HSEsol run on LaIn3 (Pm-3m) finished: cell volume V = 104.6 Å³, number of formula units Z = 1
r2SCAN+SOC run on TiTaNb2N4 (P4mm, tetragonal) finished: volume of the conventional unit cell (8 atoms) = 83.44 Å³